r2SCAN and r2SCAN+rVV10 gives Rb₂SeCl₆ in Fm3̄m, cubic a static dielectric constant of 7.1. r2SCAN and r2SCAN+rVV10 gives YAuSe₂ in Pmn2₁, orthorhombic a highest polar longitudinal frequency of 239 cm-1. HSE gives a (213̄0)-oriented surface of wurtzite BN (BN-terminated, with BN beneath, from the bulk band edges) a surface ionization energy of 7.22 eV. r²SCAN predicts that Sr₄NiPtCu₂P₄ in Imm2, orthorhombic (ε_biax = +1% in the (001) plane) has a lowest optical phonon at the zone centre (negative if imaginary) of 74.95 cm⁻¹. r²SCAN gives ScNb₆Sn₅ in R3̄m, rhombohedral a states at Fermi level with spin-orbit coupling of 0.36 per eV per atom. r2SCAN+rVV10 predicts that a (111)-oriented surface of Rb₂MnI₆ in Fm3̄m, cubic (slab thickness = 12.8 Å) has a largest spin moment on one atom of 3.623 μB. HSE predicts that MnI₃ in P6₃/mcm, hexagonal (+−+− spin arrangement) has a largest spin moment on one atom of 4.218 μB. OFR2 predicts that Lu₂PdAg in P4/mmm, tetragonal has a volume of 20.5 Å³/atom. r2SCAN + spin-orbit coupling gives MnNi₂AgN in P4/mmm, tetragonal a magnetic anisotropy constant of -1.51 MJ/m³ and a magnetic anisotropy energy of -0.54 meV per magnetic atom. r²SCAN predicts that SrGa₂Ge in Pnma, orthorhombic has a permittivity at 633 nm (ε1) of -0.70 and a permittivity at 633 nm (ε2) of 26. r²SCAN gives La₄P₃O₄ in Amm2, orthorhombic a formation energy of -2.77 eV/atom. r²SCAN predicts that Mo₅Mn₆Si₈ in Pnma, orthorhombic has a formation energy of -0.40 eV/atom. r2SCAN+U predicts that LiFePtO₄ in Imma, orthorhombic has an electron density of states mass of 4.0 m_e, an effective density of conduction states at 300 K of 2e+20 per cm³, a distance to the next conduction band of its spin of 0.00 eV, a hole mass of 1.8 m_e, a hole density of states mass of 2.6 m_e and an effective density of valence states at 300 K of 1.1e+20 per cm³. TASK gives a neutral Pt-on-Ru antisite in HfRuPtSi₂ in I4̄m2, tetragonal (45 atoms/cell) a density of states within about 0.4 eV of the Fermi level of 0.320 states/eV per atom. r2SCAN+rVV10 gives Au₂HfTe₃ in C2/m, monoclinic a mean electron effective mass of 0.51 m_e. r2SCAN+rVV10 gives C16H26B2N2O8 in P1 an elastic constant (C44) of 7.3 GPa, an elastic constant (C55) of 22.9 GPa, an elastic constant (C66) of 5.1 GPa, an elastic constant (C14) of -4.9 GPa, an elastic constant (C15) of -7.0 GPa and an elastic constant (C16) of 0.9 GPa.